First-principles data

crystal  space group  method  result
NbCuCs2Se4  Fddd  GGA-PBEsol  unit cell volume 2076 Å³; number of formula units Z 8; volume per atom 32.44 Å³
SnGa2Co3Ge  C2/c  r²SCAN  unit cell volume (28 atoms) 391.6 Å³; volume per atom 13.98 Å³
Ti6CN3  P2_1/m  r²SCAN  cell volume V (20 atoms) 222.8 Å³
PoTeSe4  P2/m  rVV10  unit cell volume (Z = 2) 352.9 Å³; volume per atom 29.40 Å³
Sc3PdSn2  P4/mmm  HSE  unit cell volume (6 atoms) 127.2 Å³; volume per atom 21.20 Å³
Ga5N4As  R3m  GGA-PBE  volume of the conventional unit cell (hexagonal axes) 420.0 Å³; number of formula units Z 3
Pd2Pt3  C2/m  PET-OMat-S (machine-learned potential)  conventional cell volume 154.3 Å³; number of atoms in the cell 10
CaAcRh4  F-43m  GGA-PBE  volume of the unit cell 461.0 Å³; number of atoms in the cell 24; volume per atom 19.21 Å³
AlGaAs2  Cm  MACE-MPA-0+D3(BJ) (machine-learned potential)  unit-cell volume 550.5 Å³; number of formula units Z 6; volume per atom 22.94 Å³
body-centered cubic magnesium  -  PBE+D3(BJ)  volume of the conventional unit cell (2 atoms) 44.83 Å³
Ag2CsI2Br  Cmcm  SevenNet-l3i5 (machine-learned potential)  cell volume V (Z = 4) 1029 Å³; volume per atom 42.86 Å³
ZnAuCsTe2  Cmme  GGA-PBEsol  unit cell volume (Z = 4) 666.7 Å³
Pd12Mg3Y  P4/mmm  r²SCAN  unit cell volume (Z = 1) 251.4 Å³
NiPtV  P-6m2  PET-OMat-S (machine-learned potential)  unit cell volume 39.48 Å³; number of atoms in the cell 3
TiIrSi2  Pmn21  r²SCAN  conventional cell volume 112.1 Å³; number of formula units Z 2
Co8TiY3  R3m  GGA-PBEsol  cell volume V (hexagonal axes, Z = 3) 501.4 Å³; volume per atom 13.93 Å³